GaCrGeS₅ in No. 1
functional: r²SCAN+rVV10
volume of the unit cell (Z = 6): 994.6 Å³
volume per atom: 20.72 Å³

Co₂PdSi₂ in No. 127
functional: GAM
cell volume V (Z = 2): 113.5 Å³

NbTi₂S₂Se₄ in No. 156
functional: r²SCAN+D3(BJ)
unit cell volume (9 atoms): 194.8 Å³
volume per atom: 21.64 Å³

AlGa4As5 in R3m
functional: PET-OMat-S (machine-learned potential)
unit cell volume (hexagonal axes): 712.9 Å³
number of formula units Z: 3

WAu₅ in No. 65
functional: EAM (force field)
remark: doubtful: it relaxed to a cell whose proportions differ from the given one's by over 8%
unit cell volume: 207.8 Å³
number of formula units Z: 2
volume per atom: 17.32 Å³

rock salt cadmium(II) telluride
functional: PBE
unit-cell volume (Z = 4): 227.9 Å³
volume per atom: 28.48 Å³

α-lanthanum disulphide in No. 14
functional: PBEsol
unit cell volume: 266.3 Å³
number of formula units Z: 4
volume per atom: 22.19 Å³

Zn₅SeTe₄ in No. 82
functional: PBEsol
cell volume V: 535.0 Å³
number of formula units Z: 2

MgIrZn₂O₆ in No. 146
functional: MACE-MPA-0 (machine-learned potential)
unit-cell volume (hexagonal axes, 30 atoms): 327.0 Å³
volume per atom: 10.90 Å³

Nb6I13F in Aea2
functional: r²SCAN+rVV10
cell volume: 2765 Å³
number of atoms in the cell: 80

LiNbO3-type MgTiO3 in R3c
functional: PET-MAD-S 1.6 (machine-learned potential)
cell volume (hexagonal axes): 305.8 Å³
number of atoms in the cell: 30

TlO4F in F-43m
functional: SevenNet-l3i5 (machine-learned potential)
volume of the unit cell: 439.6 Å³
number of atoms in the cell: 24
volume per atom: 18.32 Å³

C40 tantalum disilicide
functional: PBEsol
cell volume (9 atoms): 128.9 Å³
volume per atom: 14.32 Å³

TaTi₂Se₆ in No. 12
functional: rVV10
volume of the unit cell: 418.1 Å³
number of atoms in the cell: 18

CsYTe2 in R-3m
functional: r²SCAN+rVV10
volume of the conventional unit cell (hexagonal axes): 937.4 Å³
number of atoms in the cell: 24
volume per atom: 39.06 Å³

Pb₂Hg₄Se₃S₃ in No. 1
functional: LDA
unit cell volume (12 atoms): 323.0 Å³